Simulation summary

Formula & Space group & Method & Remark & Result \\
\hline
SrCaNF & Pmmn & DFT-HSE06 & - & net magnetic moment 0.00 μB/formula unit \\
zirconium hydride Zr$_{8}$H$_{9}$ & R32 & DFT-PBEsol & - & total magnetic moment per formula unit 0.00 μB \\
intermetallic Co$_{5}$Ir$_{7}$ & Cmmm & DFT-r2SCAN & another spin order may be lower & total magnetic moment per formula unit 10.15 μB \\
Ga(OH)F$_{2}$ & Cc & DFT-r2SCAN & - & magnetic moment 0.00 μB per formula unit \\
manganese nickel silicide Mn$_{3}$NiSi$_{4}$ & R3 & DFT-r2SCAN & - & magnetic moment 4.99 μB/formula unit \\
Ni8OSe15 & P1 & HSEsol & - & magnetic moment 0.00 μB per formula unit \\
cesium indium iron fluoride CsIn$_{2}$FeF$_{10}$ & Pmma & PBE+U & - & total spin moment 0.00 μB per formula unit \\
calcium zinc oxide Ca$_{3}$ZnO$_{4}$ & P4/mmm & r2SCAN+rVV10 & - & total magnetic moment 0.00 μB/formula unit \\
intermetallic LaRu$_{3}$Pb$_{2}$ & P6/mmm & DFT-PBEsol & another spin order may be lower & total magnetic moment per formula unit 0.63 μB \\
Zr8Ru3Zn & P422 & DFT-r2SCAN & - & total magnetic moment per formula unit 0.00 μB \\
intermetallic PtNi$_{8}$ & I4/mmm & DFT-HSE06 & - & total spin moment per formula unit 7.25 μB \\
cobalt indium titanium sulfide CoInTiS$_{3}$ & P2$_{1}$/m & r2SCAN+rVV10 & - & magnetic moment 0.00 μB per formula unit \\